Simulation summary

AlB3N2As2 (Cmm2)
functional: HSE06
unit cell volume (Z = 2): 168.4 Å³

rock-salt lanthanum monotelluride
functional: PBEsol
unit cell volume (8 atoms): 261.0 Å³

Cs2Rb2PdTe2Cl2 (Pbam)
functional: rev-vdW-DF2
volume of the unit cell: 623.0 Å³
number of formula units Z: 2

sodium aurate (Cmcm)
functional: PBEsol
cell volume V: 236.7 Å³
number of formula units Z: 4

Pd3CuAu2In6 (R-3)
functional: PBEsol
unit cell volume (hexagonal axes, 36 atoms): 732.1 Å³

full-Heusler MnCo2Si
functional: LDA
unit cell volume: 167.6 Å³
number of formula units Z: 4

LiAlSi2O6 (C2/c)
functional: BEEF-vdW
cell volume: 402.4 Å³
number of atoms in the cell: 40

V6Cu3Ag (Amm2)
functional: r²SCAN
volume of the conventional unit cell (20 atoms): 263.2 Å³

CdPbS2 (P4/mmm)
functional: PET-MAD-S 1.6 (machine-learned potential)
conventional cell volume: 86.67 Å³
number of formula units Z: 1

Ge2S3Se (P1)
functional: HSE06+D3(BJ)
unit cell volume: 152.7 Å³
number of formula units Z: 1

C8H4N2S2 (P21/c)
functional: rVV10
unit cell volume (32 atoms): 367.6 Å³

germanium carbide (I-4m2)
functional: PET-OMat-S (machine-learned potential)
volume of the conventional unit cell (20 atoms): 251.0 Å³

Fe2InBr8 (Cm)
functional: r2SCAN+U+rVV10
cell volume V: 678.9 Å³
number of atoms in the cell: 22
volume per atom: 30.86 Å³

ordered Zn0.5Cd0.25Hg0.25Se (I-42m)
functional: PBEsol
conventional cell volume (16 atoms): 403.8 Å³
volume per atom: 25.24 Å³

CuCrTe2 (R-3m)
functional: PBEsol
volume of the conventional unit cell (hexagonal axes): 312.6 Å³
number of formula units Z: 3
volume per atom: 26.05 Å³

rubidium chloride (P63/mmc)
functional: LDA
unit-cell volume (Z = 2): 155.5 Å³
volume per atom: 38.88 Å³